Calculated properties

| compound | space group | theory | result |
|---|---|---|---|
| Sc3BSe6 | P31m | r2SCAN+rVV10 | density 4.55 g/cm³; energy above competing phases 126 meV/atom; cohesive energy 4.92 eV/atom |
| Ir2NiSi2 | P3m1 | r²SCAN | density 11.10 g/cm³; mean distance to the nearest neighbour 2.404 Å; lattice constant a 3.738 Å; mean distance from the Ir site to its 8 nearest neighbours 2.497 Å |
| Mn2MoF7 | C2 | r²SCAN | density 4.23 g/cm³; energy above competing phases 30 meV/atom; cohesive energy 4.57 eV/atom |
| MgZr2Cd | P4mm | r²SCAN | density 6.00 g/cm³; energy above competing phases 7 meV/atom; cohesive energy 3.64 eV/atom; states at Fermi level 0.74 per eV per atom |